Compound, Theory, Remark, Result
FeSn alloyed with Co at 1 of 12 Fe positions, r2SCAN meta-GGA, -, volume change on formation from the elements -6.48 %; formation enthalpy 0.00715 eV/atom; E(compound) − E(competing phases) 0.027 eV/atom
crystalline NiBi2, r2SCAN meta-GGA, -, volume change on formation from the elements -14.1 %; formation enthalpy 6.12 kJ/mol; E(compound) − E(competing phases) 6.0 kJ/mol; elastic modulus 49.9 GPa; bulk modulus of elasticity 43 GPa; rigidity modulus 19 GPa
"co-substituted AgIn (Pt on 4/10 Ag sites, Sb on 4/10 In sites)", r2SCAN meta-GGA, it fails the test of stability, volume change on formation from the elements -5.37 %; formation enthalpy -0.206 eV/atom; E(compound) − E(competing phases) 0.17 eV/atom
Cu9In4 with Pt on 18 of 36 Cu sites and Sn on 5 of 16 In sites, r2SCAN meta-GGA, it fails the test of stability, volume change on formation from the elements -9.57 %; formation enthalpy -0.3268 eV/atom; E(compound) − E(competing phases) 0.0837 eV/atom
Cu2Al3 with Au on 1 of 8 Cu sites and In on 6 of 12 Al sites, r2SCAN meta-GGA, it fails the test of stability, volume change on formation from the elements -1.70 %; formation enthalpy -0.0828 eV/atom; E(compound) − E(competing phases) 0.1177 eV/atom
Cu3Sn with Pt on 3 of 30 Cu sites and Zn on 3 of 10 Sn sites, r2SCAN meta-GGA, -, volume change on formation from the elements -7.29 %; formation enthalpy -0.0813 eV/atom; E(compound) − E(competing phases) 0.055 eV/atom
Pd2In3 alloyed with Bi at 4 of 12 In positions, r2SCAN meta-GGA, it fails the test of stability, volume change on formation from the elements -8.81 %; formation enthalpy -0.3886 eV/atom; E(compound) − E(competing phases) 0.0701 eV/atom
AuSn alloyed with Ni at 2 of 10 Au positions, r2SCAN meta-GGA, -, volume change on formation from the elements -1.22 %; formation enthalpy -0.204 eV/atom; E(compound) − E(competing phases) 0.0041 eV/atom
AgIn alloyed with Zn at 2 of 10 In positions, r2SCAN meta-GGA, it fails the test of stability, volume change on formation from the elements -2.25 %; formation enthalpy 0.000393 eV/atom; E(compound) − E(competing phases) 0.049 eV/atom
"co-substituted Cu3Sn (Zn on 6/30 Cu sites, In on 5/10 Sn sites)", r2SCAN meta-GGA, -, volume change on formation from the elements -8.31 %; formation enthalpy -0.00938 eV/atom; E(compound) − E(competing phases) 0.052 eV/atom
NiSn alloyed with Co at 1 of 10 Ni positions, r2SCAN meta-GGA, -, volume change on formation from the elements -10.9 %; formation enthalpy -0.237 eV/atom; E(compound) − E(competing phases) 0.012 eV/atom
PdSn4 alloyed with Au at 1 of 4 Pd positions, r2SCAN meta-GGA, -, volume change on formation from the elements -2.88 %; formation enthalpy -0.207 eV/atom; E(compound) − E(competing phases) 0.0068 eV/atom
crystalline Cu5Zn8, r2SCAN meta-GGA, -, volume change on formation from the elements -3.48 %; formation enthalpy -156 kJ/mol; E(compound) − E(competing phases) -52 kJ/mol
"co-substituted CuSn (Pt on 2/10 Cu sites, Sb on 2/10 Sn sites)", r2SCAN meta-GGA, -, volume change on formation from the elements -5.97 %; formation enthalpy -0.177 eV/atom; E(compound) − E(competing phases) 0.012 eV/atom
Cu6Sn5 alloyed with Pt at 1 of 12 Cu positions, r2SCAN meta-GGA, -, volume change on formation from the elements -6.01 %; formation enthalpy -0.1004 eV/atom; E(compound) − E(competing phases) 0.0085 eV/atom
Cu5Sn4 with Ni on 7 of 15 Cu sites, r2SCAN meta-GGA, -, volume change on formation from the elements -9.42 %; formation enthalpy -0.169 eV/atom; E(compound) − E(competing phases) -0.0083 eV/atom